## Ta5Se4 (I4/m)
r²SCAN results
total magnetic moment: 0.00 μB per formula unit

## MnCo2Pb (Fm-3m)
r²SCAN results
magnetic moment: 5.55 μB/formula unit

## SbTeBr (Pnma)
r²SCAN+rVV10 results
total spin moment: 0.00 μB per formula unit

## NaPa3O8 (C2/m)
r²SCAN+rVV10 results
magnetic moment: 0.00 μB/formula unit

## BaSrZr2O6 (Cmmm)
r²SCAN results
magnetic moment: 0.00 μB/formula unit

## LuHO (P4/nmm)
r²SCAN+rVV10 results
total spin moment per formula unit: 0.00 μB

## CeAl4 (I4/mmm)
r²SCAN results
net magnetic moment: 1.02 μB per formula unit

## FeCo3Si2 (C2/m)
r²SCAN results
remark: doubtful; another spin order may be lower
total spin moment: 7.00 μB/formula unit

## La3ZnSi2 (Cmcm)
r²SCAN+rVV10 results
net magnetic moment: 0.00 μB per formula unit

## W7Ge3 (P21/m)
r²SCAN results
net magnetisation per formula unit: 0.00 μ_B

## LaNi2In2 (C2/m)
r²SCAN results
magnetic moment: 0.00 μB/formula unit

## Sr3La2Sb4 (P21)
r²SCAN results
total spin moment: 0.00 μB per formula unit

## Y2Mn2Ge2C (C2/m)
r²SCAN results
magnetic moment: 0.00 μB per formula unit

## Mn3Ge (I4/mmm)
vdW-DF-cx results
total spin moment: 0.89 μB/formula unit

## ZrMnPt2 (P4/mmm)
GGA-PBEsol results
remark: another spin order may be lower
magnetic moment: 2.87 μB/formula unit

## FeNi2ZnN (P4/mmm)
PBEsol+SOC results
remark: other calculations of this phase find no net moment
magnetic moment: 1.77 μB per formula unit

## Ag2HgO2 (C2/m)
r²SCAN+rVV10 results
net magnetic moment: 0.00 μB/formula unit

## Al2H (P42/mnm)
r²SCAN results
net magnetic moment: 0.00 μB per formula unit

## scacchite (MnCl2) (R-3m)
HSE results
remark: not the ground state
total magnetic moment per formula unit: 5.00 μB

## Ge7Si8TeS32 (P2)
r²SCANh results
net magnetic moment: 0.00 μB/formula unit

## Mn3Co6Sn2As (Cmcm)
r²SCAN results
net moment: 16.20 μB/formula unit

## Li11Co2N7 (P1)
r²SCAN results
magnetic moment per formula unit: 0.00 μB

## Te7S2 (C2)
r²SCAN+rVV10 results
total magnetic moment: 0.00 μB per formula unit

## Gd3CuO6 (P-1)
r²SCAN results
magnetic moment per formula unit: 0.00 μB

## Zr3Co2PdAl3 (P-62m)
r²SCAN results
total spin moment: 0.00 μB per formula unit

## cubic perovskite RbCdF3
r²SCAN results
net moment per formula unit: 0.00 μB

## NaCl-type ThGe
r²SCAN+rVV10 results
net magnetic moment: 0.00 μB per formula unit

## CsLiRuF6 (P312)
r²SCAN results
net moment: 2.00 μB/formula unit

## KNa3FeH6 (R-3m)
r²SCAN results
net moment: 0.00 μB/formula unit

## Ba2TaO5 (P1)
r²SCAN results
magnetic moment per formula unit: 0.00 μB

## hexagonal YMnO3 (P63cm)
BEEF-vdW results
magnetic moment: 1.33 μB per formula unit

## Na8(HPO4)(PO4)2 (Pmn21)
r²SCAN results
magnetic moment: 0.00 μB per formula unit